Computed values

compound & space group & theory & cell volume [Å³] & number of formula units Z \\
\hline
cubic LaB$_6$ & Pm$\bar{3}$m, #221 & vdW-DF-cx & 71.26 & 1 \\